First-principles data

NbVN2 (No. 187) | rVV10 | density of states within about 0.2 eV of the Fermi energy: 0.144 states/eV per atom
tetragonal rutile VO2 | PBEsol | density of states within about 0.2 eV of the Fermi energy: 0.502 states/eV per atom | spin polarisation near the Fermi level: 82.20 % | largest atomic spin magnetic moment: 0.795 μ_B
TaSSe (No. 11), nanosheet, 1 monolayer | r2SCAN+D3(BJ) | density of states within about 0.2 eV of the Fermi energy: 0.467 states/eV per atom
B2 RuAl (Pm-3m) | PBEsol | density of states within about 0.2 eV of the Fermi energy: 0.789 states/eV per atom | Fermi-surface average of vF: 5.598 10⁵ m/s | orientationally averaged unscreened plasma frequency: 7.845 eV | direction-averaged ρλ: 5.556 10⁻¹⁶ Ω m²
RhCu (P3m1) | LDA | density of states within about 0.2 eV of the Fermi energy: 1.002 states/eV per atom | Fermi-surface average of vF: 3.533 10⁵ m/s
alpha-Pt2Si, pressure: 2 GPa | r2SCAN | density of states within about 0.2 eV of the Fermi energy: 0.236 states/eV per atom | Fermi-surface average of vF: 11.14 10⁵ m/s | orientationally averaged unscreened plasma frequency: 7.405 eV | unscreened plasma energy in the basal plane: 6.181 eV | bare c-axis plasma frequency ωp,c: 9.385 eV | direction-averaged ρλ: 10.91 10⁻¹⁶ Ω m²
Ag (Fm-3m), at 20 GPa | PBEsol | density of states within about 0.2 eV of the Fermi energy: 0.242 states/eV per atom | Fermi-surface average of vF: 14.77 10⁵ m/s | orientationally averaged unscreened plasma frequency: 9.697 eV | direction-averaged ρλ: 7.783 10⁻¹⁶ Ω m² [experiment: Ag (Fm-3m) at ambient pressure: plasma energy 9.2 eV (Drude fit with constant interband permittivity)]
HfTiB2 (No. 123), with the lattice vectors of HfTiC2 | PBE | density of states within about 0.2 eV of the Fermi energy: 0.501 states/eV per atom | Fermi-surface average of vF: 6.697 10⁵ m/s
NiRhAl (No. 156) | r2SCAN | density of states within about 0.2 eV of the Fermi energy: 0.537 states/eV per atom | Fermi-surface average of vF: 4.842 10⁵ m/s | shear modulus (VRH average): 88.35 GPa | modulus of elasticity (Hill average): 230.3 GPa | C11: 335.8 GPa | C12: 121.8 GPa
bcc Cr(110) surface, film thickness 6.0 Å | PBEsol (remark: doubtful) | density of states within about 0.2 eV of the Fermi energy: 1.179 states/eV per atom
B2 ScAg (No. 221), pressure: 7.5 GPa | r2SCAN | density of states within about 0.2 eV of the Fermi energy: 0.677 states/eV per atom | Fermi-surface average of vF: 5.383 10⁵ m/s | orientationally averaged unscreened plasma frequency: 5.564 eV | direction-averaged ρλ: 9.537 10⁻¹⁶ Ω m²
Mo3Al (No. 221) | vdW-DF2 | density of states within about 0.2 eV of the Fermi energy: 0.870 states/eV per atom | Fermi-surface average of vF: 4.061 10⁵ m/s